Computed values

formula	space group	method	remark	result
Fe3Ge	Fm-3m	LDA	-	total spin moment 5.29 μB/formula unit
Ruddlesden–Popper Cd2Cs3Cl7	-	PBE	-	net magnetic moment 0.00 μB/formula unit
Cu31YCa16O64	P1, triclinic	r²SCAN+U	-	net magnetisation 0.00 μB per formula unit
SnAlBa3F5	R-3m, rhombohedral	r²SCAN	-	net magnetic moment 0.00 μB/formula unit
NiCoW4	R-3m, rhombohedral	PBEsol	another spin order may be lower	total spin moment 0.94 μB/formula unit
NiFeSbI	P3m1, trigonal	PBEsol	another spin order may be lower	net magnetisation 1.13 μB per formula unit
AgFeSrP	P4/nmm, tetragonal	r²SCAN	-	net moment per formula unit 0.00 μB
Mn2SrO3	P-3m1, trigonal	r²SCAN+U	-	magnetic moment 0.00 μB per formula unit
Mn2NCl	R-3m, rhombohedral	r²SCAN	not the ground state	total spin moment per formula unit 9.68 μB
MoCaF6	C2/m, monoclinic	r²SCAN+U	-	net magnetic moment 0.00 μB/formula unit
MnWF6	R-3	HSE06	-	magnetic moment 3.00 μB per formula unit
NiCaO2	R-3m, rhombohedral	r²SCAN+U	-	total magnetic moment per formula unit 0.00 μB
Ag2Au3Ni3	Fmm2, orthorhombic	LDA	doubtful	net moment per formula unit 0.49 μB
Rh4AgPt2Ru	R-3m, rhombohedral	PBEsol	another spin order may be lower	total spin moment 3.00 μB/formula unit
WMnCa2O6	P21/c, monoclinic	HSE06	-	magnetic moment 0.00 μB/formula unit
Rh9Y2Eu2Ge5	R-3m, rhombohedral	PBE+U	another spin order may be lower	net magnetic moment 13.93 μB/formula unit
VSe	P63/mmc, hexagonal	LDA	not the ground state	magnetic moment 2.38 μB/formula unit
MnCa2O3	P-3m1, trigonal	optB88-vdW	other calculations of this phase find no net moment	net magnetisation 5.00 μB per formula unit
Sr3BiO5	P4/mmm	r²SCAN	the magnetic order is undecided	net magnetic moment 0.00 μB per formula unit
Co2Ba2OSe2F2	I4/mmm, tetragonal	r²SCAN	another spin order may be lower	net magnetic moment 6.00 μB/formula unit
POF3	Pnma	r²SCAN+D4	-	total spin moment 0.00 μB per formula unit
Rb3Ce3ZrSe8	R-3m	r²SCAN+rVV10	-	magnetic moment 3.0 μB per formula unit
CdTe	Pbam, orthorhombic	HSE06+D3	-	total magnetic moment per formula unit 0.00 μB
Pt2Co3Fe5	P4/mmm, tetragonal	HSE06	another spin order may be lower	net moment 22.28 μB/formula unit